DFT results

Q: What does DFT-PBEsol give for the iron hafnium fluoride FeHfF₆ [R3̄] (remark: another spin order may be lower)?
A: The total spin moment is 4.0 μB/formula unit.

Task: estimate the DFT-r2SCAN result for Ni₅GeSi [P4/mmm].
Answer: total spin moment 0.00 μB/formula unit

Task: estimate the DFT-r2SCAN result for ZnInAlO4 [Imma].
Answer: total spin moment 0.00 μB/formula unit

Task: estimate the r2SCAN+rVV10 result for the gallium aluminum fluoride GaAlF₄ [C2/c].
Answer: total spin moment 0.00 μB/formula unit

Task: estimate the DFT-r2SCAN result for Cs2Co2O5 [Cccm].
Answer: total spin moment 0.00 μB/formula unit

Q: What does DFT-r2SCAN give for the yttrium zirconium nitride Y₂ZrN₃ [C2/m]?
A: The total spin moment is 0.00 μB/formula unit.

Q: What does DFT-r2SCAN give for the iron aluminum carbide Fe₃AlC [R3̄m]?
A: The total spin moment is 0.00 μB/formula unit.

Task: estimate the DFT-r2SCAN result for Ni4S [P-421c].
Answer: total spin moment 0.00 μB/formula unit

Q: What does mBJ give for grattarolaite (Fe₃PO₇) (remark: not the ground state)?
A: The total spin moment is 15.00 μB/formula unit.

Q: What does rVV10 give for MnFeSSe [Pmm2] (remark: doubtful; another spin order may be lower)?
A: The total spin moment is 1.26 μB/formula unit.

Q: What does DFT-r2SCAN give for the magnesium molybdenum oxide MgMo₂O₇ [P2₁/c]?
A: The total spin moment is 0.00 μB/formula unit.

Task: estimate the DFT-PBE result for the silver manganese tin sulfide Ag₂MnSnS₄ [I4̄2m] (remark: other calculations of this phase find no net moment).
Answer: total spin moment 4.97 μB/formula unit

Q: What does DFT (LDA) give for intermetallic HfCrPt₆ [P4/mmm] (remark: another spin order may be lower)?
A: The total spin moment is 2.90 μB/formula unit.

Task: estimate the DFT-r2SCAN result for the lanthanum indium telluride La₃InTe₆ [P2₁2₁2].
Answer: total spin moment 0.00 μB/formula unit

Task: estimate the DFT-r2SCAN result for intermetallic Sc₄FeGa [P1̄].
Answer: total spin moment 0.00 μB/formula unit

Task: estimate the r2SCAN+U result for hexagonal delafossite YCuO₂.
Answer: total spin moment 0.00 μB/formula unit